formula, symmetry, system, method, remark, result
NaGaGe2O6, C2/c, -, r2SCAN, -, rms displacement along one axis at 0 K (Na) 0.066 Å; rms displacement along one axis at 0 K (Ga) 0.037 Å; rms displacement along one axis at 0 K (Ge) 0.035 Å; rms displacement along one axis at 0 K (O) 0.057 Å
monoclinic K₄Pd₂S₃O₃, Cm, -, HSE06, -, density 3.666 g/cm³; mean distance to the nearest neighbour 2.294 Å; lattice constant a 6.235 Å; lattice constant b 10.64 Å; lattice constant c 7.140 Å; β of the conventional cell 101.0 °
trigonal NaTi₆Ta₄V₃NS₂₅, P3, -, r2SCAN, -, bulk modulus 20 GPa
monoclinic C₁₆H₁₈O₃, P2₁, -, HSE06, -, calculated least direct gap 3.45 eV; calculated band gap with spin-orbit coupling 3.42 eV
orthorhombic ordered CdTe₀.₇₅S₀.₂₅, Pmm2, point defect Teᵢ, r2SCAN+rVV10 with HSE06 band edges, -, unpaired electrons (charge +1) 1; unpaired electrons (charge 0) 0.00
orthorhombic cesium cadmium hydride (Cs₂CdH₄), Pnma, -, r2SCAN, -, "electrons per atom (filled shells, Cs 5p) 6.0; band centre from the valence band top (filled shells, Cs 5p) -7.55 eV; electrons per atom (filled shells, Cd 4d) 10; band centre from the valence band top (filled shells, Cd 4d) -6.57 eV; electrons per atom (filled shells, H 1s) 1.6; band centre from the valence band top (filled shells, H 1s) -0.89 eV"
monoclinic BaGeP, P2₁/m, -, r2SCAN+rVV10, -, nearest neighbours (Ge–P) 2.22 Å; nearest neighbours (Ba–P) 3.18 Å
Pm-3m ThRh3(110) on I-42d CuAlS2(101), -, -, r2SCAN+rVV10, -, shortest distance across 2.21 Å; interface dipole -1.15 eV
La2Cu3Ag, Fmmm, -, r2SCAN, -, interband ε2 (0.5 eV) 46; interband ε2 (0.75 eV) 47; interband ε2 (1 eV) 55; interband ε2 (1.25 eV) 41; interband ε2 (1.5 eV) 18; interband ε2 (2 eV) 6.1
orthorhombic Gd₂YMg₃AuGa₂, Amm2, -, r2SCAN, -, states at Fermi level with spin-orbit coupling 0.39 per eV per atom
tetragonal rubidium manganese hydride (Rb₂MnH₅), P4/mmm, -, r2SCAN, without LO-TO splitting, highest zone-center phonon 1539 cm-1
schreibersite (Fe₂NiP), -, -, r2SCAN, -, nearest neighbours (Ni–P) 2.21 Å; nearest neighbours (Fe–P) 2.29 Å
tetragonal MgIn₆Sn intermetallic, P4/mmm, -, r2SCAN, -, "electrons per atom (filled shells, Sn 5p) 2.2; band centre from the Fermi level (filled shells, Sn 5p) -3.20 eV"
rhombohedral rubidium lithium iridium oxide (RbLi₆IrO₆), R3̄m, -, r2SCAN, -, mean Bader charge (Rb) 0.79 e; mean Bader charge (Li) 0.88 e; mean Bader charge (Ir) 1.99 e; mean Bader charge (O) -1.34 e
Sc8Te, I4/mmm, -, r2SCAN, -, reflectance (450 nm) 43 %; reflectance (550 nm) 49 %; reflectance (633 nm) 52 %; reflectance (650 nm) 53 %
monoclinic KZn₄(BO₃)₃, P2/c, -, r2SCAN+D3, -, lattice constant a 6.831 Å; lattice constant b 4.979 Å; lattice constant c 12.380 Å; cell angle β 91.96 degrees
tetragonal barium lanthanum zinc telluride (BaLa₂ZnTe₅), I4/mcm, -, HSE06, -, calculated least direct gap 0.75 eV
a-Zr₁₆.₆₇Si₁₆.₆₇O₆₆.₆₇, -, "point defect N_O, mean over sites, Fermi level at the valence band's top, against N2 molecules and O2 molecules", r2SCAN, the same calculation in HSE06 failed its lab check; a learned potential made the glass, formation energy (charge +1) 4.15 eV; formation energy (charge 0) 5.21 eV; formation energy (charge -1) 6.63 eV
rhombohedral Ti₃Pt₄ intermetallic, R3̄, -, r2SCAN, -, states at Fermi level with spin-orbit coupling 0.67 per eV per atom; cohesive energy with spin-orbit coupling 5.88 eV/atom
orthorhombic ordered PtSn₀.₅Si₀.₅, Pmmn, -, r2SCAN, -, nearest neighbours (Pt–Si) 2.45 Å; nearest neighbours (Pt–Sn) 2.77 Å
"tetragonal AgInSe₂(110)/tetragonal InGaAs₂(112) [zincblende (110)] heterojunction, coincidence cell 2", -, -, r2SCAN+rVV10, not checked against measurements, valence offset (film less substrate) -0.40 eV; conduction offset (film less substrate) -0.29 eV
monoclinic Pd₂Au intermetallic, C2/c, -, r2SCAN, -, states at Fermi level with spin-orbit coupling 1.39 per eV per atom
cubic francium sodium neptunium chloride (Fr₂NaNpCl₆), Fm3̄m, -, r2SCAN+rVV10, -, energy above hull 0.0 meV/atom; density 4.75 g/cm³; formation energy with spin-orbit coupling -2.366 eV/atom
monoclinic GaP₃O₉, Cc, -, r2SCAN, -, bulk over shear modulus 1.29; longitudinal sound speed 6.59 km/s; transverse sound speed 4.06 km/s; mean sound speed 4.48 km/s; Debye temperature 583 K; minimum lattice thermal conductivity 1.6 W/(m K)
cubic cesium barium phosphide (CsBaP), F4̄3m, -, SCAN+rVV10, -, onset of strong absorption (10 per μm) 1.690 eV; reflectance at 589 nm 30.83 %; refractive index at 589 nm 3.122; extinction coefficient at 589 nm 1.032; refractive index at 193 nm 1.062; extinction coefficient at 193 nm 1.587
tetragonal cesium platinum hydride (Cs₂PtH₄), P4₂/mnm, -, r2SCAN, -, rms displacement along one axis at 0 K (Cs) 0.053 Å; rms displacement along one axis at 0 K (Pt) 0.044 Å; rms displacement along one axis at 0 K (H) 0.154 Å
amorphous Si3N4, -, "interstitial Fe, mean over sites", HSE06, this method missed its lab check in oxides; a learned potential made the glass, vertical level above valence band (charge +3 to +2) 0.16 eV; vertical level below conduction band (charge +3 to +2) 4.00 eV; vertical level above valence band (charge +2 to +1) 2.68 eV; vertical level below conduction band (charge +2 to +1) 1.53 eV; vertical level above valence band (charge +1 to +2) 0.60 eV; vertical level below conduction band (charge +1 to +2) 3.61 eV
tetragonal GeSe, I4/m, -, r2SCAN+rVV10, -, hole mass (in the ab plane) 2.0 m_e; hole mass (along c) 0.089 m_e
YAu6In, C2/m, -, r2SCAN, -, formation energy -0.43 eV/atom
monoclinic barium lanthanum manganese nitride (BaLaMnN₄), P2₁/m, -, r2SCAN, -, bulk modulus 69 GPa
rhombohedral Sr₃YAl₈ intermetallic, R3m, -, r2SCAN, -, unscreened plasma energy of free electrons 4.40 eV; least unscreened plasma energy over polarisations 4.13 eV; lowest plasmon 12.95 eV; plasmonic quality −ε1/ε2 at 633 nm 0.18; sunlight absorbed by an opaque piece 37 %; daylight through a 10 nm film 22 %
hexagonal Gd₃Ni₈Al intermetallic, P6₃/mmc, -, r2SCAN, -, plasma frequency 2.45 eV; rms Fermi velocity 2.13 ×10⁵ m/s; resistivity times mean free path 21.7 ×10⁻¹⁶ Ω m²; lowest plasma frequency 2.14 eV; highest plasma frequency 2.98 eV; resistivity times mean free path along best axis 15.6 ×10⁻¹⁶ Ω m²